Simulation summary

r²SCAN run on SnHf3 [#194] finished: hull distance = 36 meV/atom, E_coh per atom = 5.84 eV/atom, N(E_F) = 0.68 per eV per atom, γ_band = 6.40 mJ/(mol K²), D_calc = 12.65 g/cc, ΔE_f with SOC = -0.253 eV/atom
r²SCAN run on Al3AgCu4La2 [#115] finished: hull distance = 84 meV/atom, E_coh per atom = 4.02 eV/atom, N(E_F) = 0.65 per eV per atom, γ_band = 15.4 mJ/(mol K²), D_calc = 6.30 g/cc
r²SCAN run on dititanium carbide (Ti2C) [#62] finished: hull distance = 26 meV/atom, E_coh per atom = 6.39 eV/atom, N(E_F) = 0.67 per eV per atom, γ_band = 4.77 mJ/(mol K²), D_calc = 4.50 g/cc
r2SCAN+U run on Mn4CaO8 [#166] finished: hull distance = 77 meV/atom, N(E_F) = 0.17 per eV per atom, γ_band = 5.3 mJ/(mol K²), D_calc = 3.87 g/cc
r²SCAN run on ZnNi9Sc2 [#123] finished: hull distance = 52 meV/atom, E_coh per atom = 4.56 eV/atom, N(E_F) = 0.63 per eV per atom, γ_band = 17.8 mJ/(mol K²), D_calc = 7.92 g/cc
r²SCAN run on WMnRu2 [Fm-3m] finished: hull distance = 0.0 meV/atom, E_coh per atom = 6.08 eV/atom, N(E_F) = 0.24 per eV per atom, γ_band = 2.24 mJ/(mol K²), D_calc = 12.77 g/cc, ΔE_f with SOC = -0.128 eV/atom
r²SCAN run on RhZrGe [#189] finished: hull distance = 18 meV/atom, E_coh per atom = 5.99 eV/atom, N(E_F) = 0.67 per eV per atom, γ_band = 4.74 mJ/(mol K²), D_calc = 8.88 g/cc
r²SCAN run on AlPtTi2 [#71] finished: hull distance = 33 meV/atom, E_coh per atom = 5.43 eV/atom, N(E_F) = 0.65 per eV per atom, γ_band = 6.12 mJ/(mol K²), D_calc = 8.43 g/cc, ΔE_f with SOC = -0.771 eV/atom
r²SCAN run on Mg2Pd6Te [P-62m] finished: hull distance = 102 meV/atom, E_coh per atom = 3.80 eV/atom, N(E_F) = 0.27 per eV per atom, γ_band = 5.76 mJ/(mol K²), D_calc = 9.25 g/cc, ΔE_f with SOC = -0.422 eV/atom
r²SCAN run on Sn3In3Ca2 [#47] finished: hull distance = 42 meV/atom, E_coh per atom = 3.04 eV/atom, N(E_F) = 0.48 per eV per atom, γ_band = 8.96 mJ/(mol K²), D_calc = 6.18 g/cc, ΔE_f with SOC = -0.395 eV/atom
r²SCAN run on MnPrSi2 [#63] finished: hull distance = 0.0 meV/atom, N(E_F) = 0.32 per eV per atom, γ_band = 2.96 mJ/(mol K²), D_calc = 5.54 g/cc, total magnetization excluding 4f moments = 0.00 μB per formula unit
r²SCAN run on Zn6InGa12 [R-3m] finished: hull distance = 102 meV/atom, E_coh per atom = 2.28 eV/atom, N(E_F) = 0.37 per eV per atom, γ_band = 16.5 mJ/(mol K²), D_calc = 6.54 g/cc
r²SCAN run on V4MoMn [P-3m1] finished: hull distance = 30 meV/atom, E_coh per atom = 4.69 eV/atom, N(E_F) = 0.60 per eV per atom, γ_band = 8.46 mJ/(mol K²), D_calc = 7.23 g/cc
r²SCAN run on TiCu6Zn6 [Immm] finished: hull distance = 50 meV/atom, E_coh per atom = 2.93 eV/atom, N(E_F) = 0.39 per eV per atom, γ_band = 12.0 mJ/(mol K²), D_calc = 7.92 g/cc
r²SCAN run on La2MnN4 [Pnma] finished: hull distance = 0.0 meV/atom, E_coh per atom = 5.48 eV/atom, N(E_F) = 0.28 per eV per atom, γ_band = 4.55 mJ/(mol K²), D_calc = 6.43 g/cc
r²SCAN run on Al2Y6La [#12] finished: hull distance = 46 meV/atom, E_coh per atom = 4.16 eV/atom, N(E_F) = 0.53 per eV per atom, γ_band = 11.25 mJ/(mol K²), D_calc = 4.46 g/cc